Calculated properties

hexagonal CuGaMg (No. 189) by PET-OMat-S (machine-learned potential) => conventional cell volume 147.6 Å³, number of formula units Z 3
orthorhombic AsP2TeY4 (No. 65) by r2SCAN+SOC => unit cell volume 398.1 Å³, number of atoms in the cell 16
monoclinic C6Mo2Ti3W (No. 12) by DFT-PBEsol => volume of the conventional unit cell 239.4 Å³, number of atoms in the cell 24
KMgAs (P63mc) by DFT-PBEsol => conventional cell volume 194.3 Å³, number of atoms in the cell 6
tetragonal AgAsMgS4 (No. 82) by DFT-PBEsol => cell volume 301.4 Å³, number of formula units Z 2, volume per atom 21.53 Å³
Mg3Sc2Rh (P4/mmm) by DFT (LDA) => cell volume (Z = 1) 118.9 Å³
fluorite-type europium dichloride by DFT (r2SCAN) => cell volume 335.0 Å³, number of atoms in the cell 12
InGa2TeSSe (Cm) by rev-vdW-DF2 => volume of the unit cell 666.1 Å³, number of atoms in the cell 24
Li4HfS4 (I-42m) by HSE12s => cell volume V 392.7 Å³, number of atoms in the cell 18
rock-salt EuS (Fm-3m) by r2SCAN+rVV10 => volume of the unit cell (8 atoms) 198.6 Å³
monoclinic B2O6S (No. 9) by r2SCAN+rVV10 => unit-cell volume (Z = 4) 411.5 Å³
monoclinic Ni2ScSi2Ti (No. 11) by DFT (r2SCAN) => unit cell volume 166.0 Å³, number of atoms in the cell 12
Ti2Ag3 (Cmcm) by DFT-PBEsol => unit cell volume (20 atoms) 328.8 Å³
InTe2 (C2/m) by r2SCAN+rVV10 => cell volume V (Z = 4) 421.2 Å³
rhombohedral ordered HgS0.4Se0.4Te0.2 (No. 160) by DFT (LDA) => unit-cell volume (hexagonal axes) 837.9 Å³, number of atoms in the cell 30
ZrTiSn2S8 (P2) by MACE-MPA-0+D3(BJ) (machine-learned potential) => unit cell volume (12 atoms) 258.3 Å³
monoclinic CdTe6Zn5 (No. 8) by SevenNet-l3i5+D3(BJ) (machine-learned potential) => unit cell volume 705.0 Å³, number of atoms in the cell 24
TiSi (Cmmm) by rSCAN => cell volume V 57.67 Å³, number of atoms in the cell 4
cubic AsP3Sc4 (No. 221) by DFT (r2SCAN) => unit cell volume 154.4 Å³, number of formula units Z 1
cubic tantalum diselenide (TaSe2) (No. 205) by DFT (LDA) => unit cell volume 245.9 Å³, number of atoms in the cell 12
orthorhombic AuRbSe2Zn (No. 67) by r2SCAN+rVV10 => volume of the unit cell 537.8 Å³, number of formula units Z 4, volume per atom 26.89 Å³
monoclinic CoRu3Si4 (No. 6) by CHGNet 0.3.0 (machine-learned potential) => volume of the conventional unit cell (Z = 1) 104.9 Å³
cubic Ag3NbTe4 (No. 215) by r2SCAN+rVV10 => conventional cell volume 254.9 Å³, number of atoms in the cell 8
monoclinic S5Se3Sn4 (No. 6) by r2SCAN+D3(BJ) => unit cell volume 291.6 Å³, number of formula units Z 1